DFT results

PdCu4Au3 (Pmma); DFT (r2SCAN); intraband plasma frequency 6.81 eV; rms Fermi velocity ⟨v_F²⟩^(1/2) 9.85 ×10⁵ m/s; resistivity–mean free path product (ρλ) 10.7 ×10⁻¹⁶ Ω m²; minimum plasma frequency 6.06 eV; highest plasma frequency ωp in any direction 7.19 eV; ρλ along the most favorable axis 9.68 ×10⁻¹⁶ Ω m²
Ba6MgGa2 (Immm, orthorhombic); DFT (r2SCAN); highest spin moment in any atom-centred sphere 0.11 Bohr magnetons
laurionite-type barium hydroxide iodide; r2SCAN+rVV10; formation energy relative to the convex hull 0.0 meV atom⁻¹; cohesive energy Ec 4.31 eV/atom; theoretical density 4.75 g/cm^3; ΔEf with SOC -2.089 eV/atom
Ni4BC (P-6m2, hexagonal), (1,1) superlattice; SevenNet-0 (machine-learned potential); bulk modulus K 147 GPa
LiBa2TcH6 (P-3m1, trigonal); DFT (r2SCAN); electron band mass 1.30 mₑ
Ca4ZnGa (P4/mmm, tetragonal); DFT (r2SCAN); Re εr at 633 nm wavelength -9.6; dielectric loss factor ε″ at 633 nm wavelength 7.4
C14H12N2O (P-1, triclinic); r2SCAN+rVV10; occupation n_2p per N atom 3.6; mean energy of the filled nitrogen 2p states measured from the valence band edge -4.49 eV
BaCa2LaIr (P4/mmm); optB88-vdW; average volume per atom 36 Å³/atom